## Ba2SrIrO6 [Fm-3m, #225]
PBEsol results
remark: doubtful
unit cell volume: 618.0 Å³
number of atoms in the cell: 40
volume per atom: 15.45 Å³